First-principles data

formula  space group  functional  result
La2SeF4  P42/mnm  r²SCAN  m_e* (∥ ab) 5.0 m0; electron effective mass along [001] 1.2 m0
Cs2NpSe6Y2  C2/m, no. 12  r²SCAN+rVV10  m_e* along a 3.7 m0; electron effective mass along b 5.0 m0
C28H14F10N4  P-1, no. 2  r²SCAN+rVV10  m_e* at 17° from [1−11] 2.3 m0; electron effective mass in a direction tilted 28 degrees from the a axis 5.5 m0; m_e* at 18° from [111] 14 m0
SrSc2Se4  Pnma  r²SCAN+rVV10  electron effective mass along b 0.33 m0; electron effective mass along [001] 0.97 m0; m_e* along a 1.5 m0
GaTe  C2/m  r²SCAN+rVV10  electron effective mass along b 0.20 m0; m_e* at 9° from [101] 0.40 m0; m_e* at 14° from [10−1] 1.3 m0
CoNa2Ni2O6  C2/m, no. 12  r²SCAN+U  electron effective mass along b 3.0 m0; electron effective mass m_e* at 9° from c 4.5 m0; conduction-band effective mass 9° off the bc-plane normal 16 m0
As2CrLiO7  C2, no. 5  r²SCAN+U  electron mass 16° off the ab-plane normal 1.4 m0; electron effective mass in a direction tilted 16 degrees from the a axis 2.2 m0; electron effective mass along b 2.7 m0
Cs3H9Mg2Sr  P-3m1, no. 164  r²SCAN  m_e* (∥ ab) 0.38 m0; electron effective mass along [001] 0.40 m0
CrLi2N3Sr  Pbca, no. 61  r²SCAN  electron effective mass along b 2.5 m0; electron effective mass along [001] 5.8 m0; m_e* along a 8.0 m0
Sr2Al3O6F  P-1  r²SCAN  m_e* at 6° from [01−1] 0.44 m0; m_e* at 11° from [011] 0.45 m0; conduction-band effective mass 13° off the bc-plane normal 0.47 m0
LiSrAuS2  P2/c  r²SCAN  m_e* at 17° from [101] 0.33 m0; electron effective mass along b 0.39 m0; m_e* at 13° from [10−1] 1.6 m0
Ba2Cu2ZrSe5  C2/m  r²SCAN+rVV10  electron effective mass along b 0.26 m0; m_e* at 15° from [10−1] 0.49 m0; m_e* at 9° from [101] 3.4 m0
C9H13ClN2O2  P-1, no. 2  r²SCAN+rVV10  m_e* along a 3.2 m0
Bi2Cs2PaTe6  C2/m, no. 12  r²SCAN+rVV10  electron effective mass along b 1.5 m0; electron effective mass in a direction tilted 3 degrees from the a axis 2.3 m0; electron mass 3° off the ab-plane normal 13 m0
K2O4OsRb2  C2/m, no. 12  r²SCAN  electron effective mass in a direction tilted 7 degrees from the a axis 6.5 m0; electron effective mass along b 7.5 m0; electron mass 7° off the ab-plane normal 22 m0
AmCs6S4  P6_3mc, no. 186  r²SCAN+rVV10  m_e* (∥ ab) 0.89 m0; electron effective mass along [001] 0.70 m0